First-principles data

| compound | space group | theory | AFQMC cohesive energy [eV per atom] | relative correlation contribution to the cohesive energy [%] |
|---|---|---|---|---|
| potassium tetrathioantimonate (K3SbS4) | I-43m | AFQMC on cohesion (with the RPA's size correction) | 3.25 | 42 |